Calculated properties

Calculations on MgSn2O3 in Pnma with r2SCAN yield a band gap pressure coefficient of -49.3 meV/GPa, a calculated ∂E_g/∂(ln V) of 2.32 eV, a calculated slope of the minimum direct gap vs. ln(V/V_0) of 3.39 eV and a B of 46.9 GPa. With r2SCAN, we obtain for rhombohedral KTa4C3N2 in R-3m, no. 166 a V/N of 12 A^3/atom. Calculations on tetragonal Co2RuZnN in P4/mmm, no. 123 with r2SCAN yield a largest on-site spin moment (sphere-integrated) of 1.29 μB and an energy of the lowest competing magnetic order relative to the lowest altermagnetic order of -170 meV per magnetic atom. With HSE06, we obtain for a neutral C interstitial defect (C_{i}) in cubic Ta3Pd in Pm-3n, no. 223 (32-atom cell, Pd-rich) (remark: doubtful: it includes the strain energy of another functional's geometry) an energy of formation of 1.4 eV.